Within DFT-PBEsol, AlAuLiSc [F-43m] (using the LiScAuGa cell parameters) is found to have a calculated direct band gap of 1.204 eV.